[r2SCAN] RuIr7 intermetallic in Fm-3m: unit-cell volume (32 atoms) = 451.8 Å³, volume per atom = 14.12 Å³